Calculated properties

Formula; Space group; Method; Result
IrCoSi; P4/nmm; r²SCAN; unit cell volume (6 atoms) 73.19 Å³
Ca3Cu2Zn3; Cmcm; r²SCAN; "unit cell volume (Z = 4) 673.0 Å³; volume per atom 21.03 Å³"